[HSE06] RbUH2Br8 (P-1, triclinic): calculated least direct gap = 2.81 eV
[r2SCAN+U] FeV2O6 (P1, triclinic): nearest neighbours (V–O) = 1.57 Å, nearest neighbours (Fe–O) = 1.98 Å
[HSE06] VW2Se2S4 (P3m1, trigonal): calculated least direct gap = 1.39 eV, calculated band gap with spin-orbit coupling = 0.70 eV
[r²SCAN] SrNi2Sn2 (C2/m, monoclinic): resistivity times mean free path along worst axis = 17.6 ×10⁻¹⁶ Ω m²
[r²SCAN] BiGaO3 (Cmc21): net moment = 0.00 μB/atom
[r2SCAN and r2SCAN+rVV10] Er(OH)2Cl (P21/m): static permittivity = 9.3
[r²SCAN] LuCuO2 (R-3m), at 600 K: cubic forces at classical thermal displacements percent of harmonic = 27, four phonon percent of heat carrying phonons scattering = 24, tunnelling percent of conductivity = 2
[r²SCAN] Ti3AlN (Pm-3m): electrons per atom (filled shells, Ti 3d) = 2.8, band centre from the Fermi level (filled shells, Ti 3d) = -2.22 eV, electrons per atom (filled shells, Al 3p) = 2.6, band centre from the Fermi level (filled shells, Al 3p) = -2.72 eV, electrons per atom (filled shells, N 2p) = 4.1, band centre from the Fermi level (filled shells, N 2p) = -5.62 eV
[PET-MAD-S 1.6 (machine-learned potential)] LiSrP (P4/nmm): lowest optical phonon at the zone centre (negative if imaginary) = 101.7 cm⁻¹
[HSE06] Mg2Al2Te5 (P-3m1, trigonal): calculated band gap = 1.44 eV
[PBEsol] V5Mo2 (I4/mmm, tetragonal), fixed Ta5Mo2 cell: lowest optical phonon at the zone centre (negative if imaginary) = -34.45 cm⁻¹
[r²SCAN] D019 Ni3Sn, +1.2% uniaxial strain parallel to [1-100]: lowest optical phonon at the zone centre (negative if imaginary) = 99.90 cm⁻¹